Crystal, Space group, Case, Method, Remark, Result
ordered Ba0.5Sr0.5Mg5Ni2, C2/m, -, PET-OMat-S (machine-learned potential), -, GH 20.17 GPa; Young's modulus (Voigt–Reuss–Hill average) 51.72 GPa; maximum phonon frequency at Γ (simulation cell) 300.5 cm⁻¹; ΔE_mix vs. Immm BaMg5Ni2 and Immm SrMg5Ni2 0.610 meV per atom; VRH Poisson's ratio 0.282; longitudinal acoustic velocity (polycrystalline average) 4.503 km s⁻¹
KAgSe, P4/nmm, "cadmium on the silver site (Cd_Ag), sublattice concentration 1/8", r²SCAN, -, lattice constant a 4.516 Å; c-axis lattice parameter 7.860 Å; average bond length at the dopant site (4 nearest neighbors) 2.784 Å; relative change in volume per atom 2.540 %
Cs2NaAsBr6, Fm-3m, -, r²SCAN, -, V/N 34.2 Å^3/atom
Sc4MnGa3, R-3m, -, r²SCAN, -, L* 76; color coordinate a* 0.00; CIELAB b* 0.00; C*ab 0.00
Ca2AgAu2, P4/mbm, -, r²SCAN, -, interband ε2 at 0.5 eV 24; interband ε2 at 0.75 eV 28; interband ε2 at 1 eV 35; interband ε2 at 1.25 eV 37; interband ε2 at 1.5 eV 25; interband ε2 at 2 eV 11
marcasite-type RuTe2, Pnnm, "nitrogen on the tellurium site (N_Te), at the chemical potential limit most favorable to the defect", r2SCAN with HSE06 band edges, further charges may be stable, formation energy at the VBM for charge state +1 4.14 eV; formation energy at the VBM for charge state 0 5.04 eV; formation energy at the VBM for charge state -1 5.58 eV
CuFe3Cr8S16, P-4m2, -, r²SCAN, -, occupation n_3p per S atom 4.7; occupied S 3p band center relative to the Fermi level -3.74 eV
Sc2CoAgC, P4/mmm, -, r²SCAN, -, principal EFG component Vzz at the Sc site -7.07 ×10²¹ V/m²; ηQ(Sc) 0.24; Sc quadrupolar coupling constant CQ (absolute value) 37.6 MHz; highest ν_NQR(Sc) 8.01 MHz; principal EFG component Vzz at the Co site -7.74 ×10²¹ V/m²; ηQ(Co) 0.00
NaCdInCl6, P312, -, PBEsol, -, V/N 25.6 Å^3/atom
AgBiGe2S6, C2/c, -, r²SCAN, -, mh at 6° to the (100) plane normal 0.54 m₀; hole effective mass along the b axis 1.1 m₀; mh* (6° from c) 2.0 m₀
BaMg2S3, Immm, -, r²SCAN, -, specific heat capacity at constant volume cV (T = 298 K) 0.485 J g⁻¹ K⁻¹
Ca3MgRh, C2/m, -, r²SCAN, -, bulk modulus B0 30 GPa
VW3, Fm-3m, "(100) facet, top layer half a layer of VW, then 2 W", r²SCAN, -, outward relaxation of surface V atoms relative to the slab center -0.26 Å; outward relaxation of surface W atoms relative to the slab center -0.28 Å
RbAlP, C2/m, -, AFQMC on the volume (against r2SCAN+rVV10), -, ΔV/V (AFQMC − DFT) -0.2 %
Ba2AlGe, Amm2, -, r²SCAN, -, unscreened free-carrier plasma energy ħω_p 1.64 eV; smallest principal value of unscreened ħω_p 0.68 eV; energy of the lowest-lying plasmon 9.81 eV; interband threshold energy Eib 0.30 eV; αs (opaque sample) 58 %; visible light transmittance of a 10 nm film 34 %
V2MoSi2, P4/mbm, -, r²SCAN, -, formation enthalpy -0.46 eV atom⁻¹